Simulation summary

Formula  Space group  Method  Result
VMoSb4  Cm  GGA-PBEsol  cell volume V (12 atoms) 247.0 Å³
HfSi4C5  No. 160  GGA-PBE  cell volume V (hexagonal axes) 339.4 Å³; number of atoms in the cell 30
MgHfIr2  No. 225  r²SCAN  cell volume V 255.7 Å³; number of atoms in the cell 16
ordered Sn0.25Ge0.125Si0.625  No. 35  DFT-LDA  cell volume V 364.5 Å³; number of atoms in the cell 16
TiMnSi4  F222  r²SCAN  cell volume V (24 atoms) 307.9 Å³
Ba5Nb8O18  No. 123  r²SCAN  cell volume V (31 atoms) 421.3 Å³
CsRbClBr  P4mm  PET-OMAD-S (machine-learned potential)  cell volume V 134.7 Å³; number of formula units Z 1
ordered In0.5Al0.5N  No. 33  PET-OMat-S (machine-learned potential)  cell volume V 208.8 Å³; number of atoms in the cell 16; volume per atom 13.05 Å³
Th2PaO6  Immm  r²SCAN  cell volume V (Z = 2) 259.0 Å³
Pt2AuIn  No. 123  GGA-PBEsol  cell volume V 65.80 Å³; number of formula units Z 1; volume per atom 16.45 Å³
rutile WO2  P42/mnm  GGA-PBEsol  cell volume V (6 atoms) 65.56 Å³
copper(II) iodide  No. 137  r²SCAN+rVV10  cell volume V 191.3 Å³; number of atoms in the cell 6
rhombohedral S  R-3  rev-vdW-DF2  cell volume V (hexagonal axes, 18 atoms) 410.8 Å³
GaAlPN  No. 25  GGA-PBEsol  cell volume V (4 atoms) 60.28 Å³; volume per atom 15.07 Å³
HfTi4V2N7  No. 160  GFN1-xTB (tight binding)  cell volume V (hexagonal axes) 369.7 Å³; number of formula units Z 3
AgAsSe2  No. 156  SevenNet-l3i5 (machine-learned potential)  cell volume V 112.1 Å³; number of atoms in the cell 4
CePt2Zn3  No. 191  r²SCAN  cell volume V (Z = 1) 105.2 Å³
IrCu2  P-62m  r²SCAN+rVV10  cell volume V 115.0 Å³; number of formula units Z 3
cerium(III) vanadium(III) oxide  No. 62  r²SCAN  cell volume V (20 atoms) 237.6 Å³
NaGaGe3  Pnma  rev-vdW-DF2  cell volume V (20 atoms) 433.2 Å³
AuAlI4  No. 166  rVV10  cell volume V (hexagonal axes) 596.1 Å³; number of formula units Z 3
Cs2Au2HfSe3S  No. 1  rev-vdW-DF2  cell volume V (Z = 1) 272.2 Å³; volume per atom 30.24 Å³
Sc3Mn2IrSn2Ge  No. 6  PET-OMat-S (machine-learned potential)  cell volume V (9 atoms) 169.7 Å³; volume per atom 18.86 Å³
SmFeO3  R3c  r²SCAN+U  cell volume V (hexagonal axes) 351.3 Å³; number of formula units Z 6
Ca3Ni2O5  No. 71  r²SCAN+rVV10  cell volume V 232.1 Å³; number of atoms in the cell 20
Sc3InAl2N6  No. 156  r²SCAN+SOC  cell volume V (Z = 1) 126.7 Å³; volume per atom 10.55 Å³
IrCu6  No. 166  MACE-MPA-0 (machine-learned potential)  cell volume V (hexagonal axes) 261.8 Å³; number of formula units Z 3; volume per atom 12.47 Å³
Cs2SnF3Br  No. 107  r²SCAN  cell volume V (Z = 2) 422.1 Å³
cubic strontium chloride  -  rVV10  cell volume V (12 atoms) 340.6 Å³
Pt3NiSi4  No. 146  GGA-PBEsol  cell volume V (hexagonal axes) 333.9 Å³; number of formula units Z 3; volume per atom 13.91 Å³
rubidium hydroxide  No. 11  r²SCAN  cell volume V (Z = 2) 100.7 Å³; volume per atom 16.79 Å³
Zn3BeTe4  No. 186  r²SCAN+rVV10  cell volume V (16 atoms) 425.8 Å³